DFT results

According to r²SCAN, Y2MgNi2 intermetallic (space group Cmmm) has a field gradient Vzz (Y) of 1.78 ×10²¹ V/m², a field gradient's asymmetry (Y) of 0.99, a field gradient Vzz (Mg) of -1.49 ×10²¹ V/m², a field gradient's asymmetry (Mg) of 0.31, a quadrupole coupling size (Mg) of 7.16 MHz and a highest NQR line (Mg) of 2.11 MHz.
At the r²SCAN level, CaAu6Al (space group P4/mmm) shows an electrons per atom (filled shells, Au 5d) of 9.7, a band centre from the Fermi level (filled shells, Au 5d) of -4.70 eV, an electrons per atom (filled shells, Al 3p) of 2.4 and a band centre from the Fermi level (filled shells, Al 3p) of -4.35 eV.
According to r²SCAN + spin-orbit coupling, holes in Sr4Al6MoO16 (space group I-4m2) has a highest power factor over relaxation time (300 K) of 5.1 ×10¹⁰ W/(m K² s), a highest power factor over relaxation time (600 K) of 10 ×10¹⁰ W/(m K² s) and a highest power factor over relaxation time (900 K) of 13 ×10¹⁰ W/(m K² s).
According to r²SCAN, TlCoPaS3 (space group Cmcm) (at 300 K) has a median speed (heat carriers along the worst direction) of 1.3 km/s and a median lifetime (heat carriers along the worst direction) of 21 ps.
According to r²SCAN, In3GaN4 (space group Cm) has an energy of formation of -0.19 eV per atom.
According to r²SCAN, tetragonal double perovskite TaHoBa2O6 has a highest phonon frequency of 822 cm-1, a mean phonon frequency of 277 cm-1, a Debye temperature of the mean phonon frequency of 531 K, a widest phonon gap of 98 cm-1, a zero point energy of 51.4 meV/atom and an isochoric specific heat at 298 K of 0.290 J/(g K).
At the r²SCAN + spin-orbit coupling level, holes in Ca3BaSi10O6N12 (space group P1) shows a Seebeck coefficient at 600 K (doping 1e+18 per cm³) of 680 μV/K, a Seebeck coefficient at 600 K (doping 1e+19 per cm³) of 482 μV/K, a Seebeck coefficient at 600 K (doping 1e+20 per cm³) of 285 μV/K and a Seebeck coefficient at 600 K (doping 1e+21 per cm³) of 104 μV/K.
At the HSE06 level, SrCuPt2O6 (space group Cmmm) (temperature: 300) (remark: without scattering by spins) shows a lattice thermal conductivity in its best direction at 300 K by the Boltzmann equation in HSE06 of 62.34 W/(m K), a mean lattice thermal conductivity with one isotope of each element at 300 K by the Boltzmann equation in HSE06 of 43.44 W/(m K), a lattice thermal conductivity along a at 300 K by the Boltzmann equation in HSE06 of 36.18 W/(m K), a lattice thermal conductivity along b at 300 K by the Boltzmann equation in HSE06 of 29.22 W/(m K) and a lattice thermal conductivity along c at 300 K by the Boltzmann equation in HSE06 of 62.34 W/(m K).
At the PBEsol level, CdCu2GeSeTe3 (space group Cm) (+1.5% biaxial strain in the (001) plane, other dimensions held) shows a lowest optical phonon at the zone centre (negative if imaginary) of 44.79 cm⁻¹.
According to r²SCAN with HSE06 band edges, N at the O position (N_O) in orthorhombic Ba2SiO4 (space group Pnma) (site 4c at 0.49 0.25 0.58, in the growth that favours it most) has a formation energy with Fermi level at valence band top (charge 0) of 1.77 eV and a formation energy with Fermi level at valence band top (charge -1) of 4.49 eV.
At the GAM level, the sodium indium iodide NaIn2I3 (space group Immm) shows a bulk modulus of 13 GPa.
According to r²SCAN, CaSnV2O8 (space group C2/m) (at 300 K) has a median free path (heat carriers) of 23 nm, a median speed (heat carriers) of 2.8 km/s and a median lifetime (heat carriers) of 7.3 ps.